DFT results

[r2SCAN meta-GGA] Sc3CoGa3Si2 [P-62m]: absorption cross section per unit volume of a small sphere in water from 400 to 700 nm = 9.4 μm²/μm³, absorption cross section per unit volume of a small sphere in water from 700 to 1350 nm = 3.6 μm²/μm³
[r2SCAN meta-GGA] MgPdIn4 [Cmcm]: absorption cross section per unit volume of a small sphere in water from 400 to 700 nm = 9.4 μm²/μm³, absorption cross section per unit volume of a small sphere in water from 700 to 1350 nm = 2.5 μm²/μm³
[r2SCAN meta-GGA] Y2Rh5ZnGe2 [P4/mbm]: absorption cross section per unit volume of a small sphere in water from 400 to 700 nm = 18 μm²/μm³, absorption cross section per unit volume of a small sphere in water from 700 to 1350 nm = 4.5 μm²/μm³
[r2SCAN meta-GGA] Fe2IrPd [P4/mmm]: absorption cross section per unit volume of a small sphere in water from 400 to 700 nm = 8.6 μm²/μm³, absorption cross section per unit volume of a small sphere in water from 700 to 1350 nm = 2.8 μm²/μm³
[r2SCAN meta-GGA] Ca4MgAg3 [P4/mmm]: absorption cross section per unit volume of a small sphere in water from 400 to 700 nm = 45 μm²/μm³, absorption cross section per unit volume of a small sphere in water from 700 to 1350 nm = 7.0 μm²/μm³
[r2SCAN meta-GGA] ZrRh4Zn2Sn [P4/mmm]: absorption cross section per unit volume of a small sphere in water from 400 to 700 nm = 11 μm²/μm³, absorption cross section per unit volume of a small sphere in water from 700 to 1350 nm = 4.6 μm²/μm³
[r2SCAN meta-GGA] SrCu3Al5 [Cmcm]: absorption cross section per unit volume of a small sphere in water from 400 to 700 nm = 12 μm²/μm³, absorption cross section per unit volume of a small sphere in water from 700 to 1350 nm = 4.5 μm²/μm³
[r2SCAN meta-GGA] HfAuGe2 [P4/nmm]: absorption cross section per unit volume of a small sphere in water from 400 to 700 nm = 12 μm²/μm³, absorption cross section per unit volume of a small sphere in water from 700 to 1350 nm = 4.0 μm²/μm³
[r2SCAN meta-GGA] TiNiCu [I4mm]: absorption cross section per unit volume of a small sphere in water from 400 to 700 nm = 7.6 μm²/μm³, absorption cross section per unit volume of a small sphere in water from 700 to 1350 nm = 4.2 μm²/μm³
[r2SCAN meta-GGA] SnNb3O6 [P63/mcm]: absorption cross section per unit volume of a small sphere in water from 400 to 700 nm = 5.1 μm²/μm³, absorption cross section per unit volume of a small sphere in water from 700 to 1350 nm = 1.3 μm²/μm³
[r2SCAN meta-GGA] Ag3Zn [C2/m]: absorption cross section per unit volume of a small sphere in water from 400 to 700 nm = 28 μm²/μm³, absorption cross section per unit volume of a small sphere in water from 700 to 1350 nm = 0.82 μm²/μm³
[r2SCAN meta-GGA] LaRhCuSn2 [P21/m]: absorption cross section per unit volume of a small sphere in water from 400 to 700 nm = 22 μm²/μm³, absorption cross section per unit volume of a small sphere in water from 700 to 1350 nm = 6.8 μm²/μm³
[r2SCAN meta-GGA] BaRuRhGe2 [I-4m2]: absorption cross section per unit volume of a small sphere in water from 400 to 700 nm = 16 μm²/μm³, absorption cross section per unit volume of a small sphere in water from 700 to 1350 nm = 7.0 μm²/μm³
[r2SCAN meta-GGA] Mg8RhAu2 [C2/m]: absorption cross section per unit volume of a small sphere in water from 400 to 700 nm = 17 μm²/μm³, absorption cross section per unit volume of a small sphere in water from 700 to 1350 nm = 3.6 μm²/μm³
[r2SCAN meta-GGA] NbVIr6 [P-6m2]: absorption cross section per unit volume of a small sphere in water from 400 to 700 nm = 6.2 μm²/μm³, absorption cross section per unit volume of a small sphere in water from 700 to 1350 nm = 2.6 μm²/μm³
[r2SCAN meta-GGA] MgGa3 [Pmm2]: absorption cross section per unit volume of a small sphere in water from 400 to 700 nm = 3.6 μm²/μm³, absorption cross section per unit volume of a small sphere in water from 700 to 1350 nm = 0.90 μm²/μm³
[r2SCAN meta-GGA] LaPt3As [P4/nmm]: absorption cross section per unit volume of a small sphere in water from 400 to 700 nm = 16 μm²/μm³, absorption cross section per unit volume of a small sphere in water from 700 to 1350 nm = 5.3 μm²/μm³
[r2SCAN meta-GGA] kotulskite (PdTe) [P63/mmc]: absorption cross section per unit volume of a small sphere in water from 400 to 700 nm = 35 μm²/μm³, absorption cross section per unit volume of a small sphere in water from 700 to 1350 nm = 3.4 μm²/μm³
[r2SCAN meta-GGA] ThIr2Ge2 [P4/nmm]: absorption cross section per unit volume of a small sphere in water from 400 to 700 nm = 13 μm²/μm³, absorption cross section per unit volume of a small sphere in water from 700 to 1350 nm = 5.7 μm²/μm³
[r2SCAN meta-GGA] Y3Al [Pm-3m]: absorption cross section per unit volume of a small sphere in water from 400 to 700 nm = 24 μm²/μm³, absorption cross section per unit volume of a small sphere in water from 700 to 1350 nm = 3.9 μm²/μm³
[r2SCAN+rVV10] Sr9Sb3N2 [P-3m1]: absorption cross section per unit volume of a small sphere in water from 400 to 700 nm = 6.0 μm²/μm³, absorption cross section per unit volume of a small sphere in water from 700 to 1350 nm = 10 μm²/μm³
[r2SCAN meta-GGA] Sc3TiCu2 [P4mm]: absorption cross section per unit volume of a small sphere in water from 400 to 700 nm = 24 μm²/μm³, absorption cross section per unit volume of a small sphere in water from 700 to 1350 nm = 6.2 μm²/μm³
[r2SCAN meta-GGA] Y3Pt3Al [Cmcm]: absorption cross section per unit volume of a small sphere in water from 400 to 700 nm = 26 μm²/μm³, absorption cross section per unit volume of a small sphere in water from 700 to 1350 nm = 5.5 μm²/μm³
[r2SCAN meta-GGA] HfRh5Si [P4/mmm]: absorption cross section per unit volume of a small sphere in water from 400 to 700 nm = 12 μm²/μm³, absorption cross section per unit volume of a small sphere in water from 700 to 1350 nm = 4.7 μm²/μm³